At the r²SCAN level, Li8B2O7 (P2) shows a volume of the unit cell (17 atoms) of 158.9 Å³. At the r²SCAN+rVV10 level, LiBaBi (P63/mmc) shows a volume of the unit cell of 198.1 Å³ and a number of atoms in the cell of 6. According to SevenNet-l3i5 (machine-learned potential), Ta2CrN3 (Immm) has a volume of the unit cell of 122.7 Å³, a number of atoms in the cell of 12 and a volume per atom of 10.23 Å³. At the PBE+U level, RbCuFeF6 (C2/c) shows a volume of the unit cell (36 atoms) of 581.4 Å³ and a volume per atom of 16.15 Å³. According to PET-OMat-S (machine-learned potential), WTa3N4 (P2/m) has a volume of the unit cell of 85.80 Å³ and a number of formula units Z of 1. According to rSCAN, MoN2 (molybdenum dinitride) (Fd-3m) has a volume of the unit cell of 601.0 Å³ and a number of formula units Z of 8. At the vdW-DF2 level, Sc3RhNi2 (P4/mmm) shows a volume of the unit cell of 102.7 Å³ and a number of formula units Z of 1. According to DFT-LDA, ZnSO4 (F-43m) has a volume of the unit cell of 461.3 Å³ and a number of atoms in the cell of 24.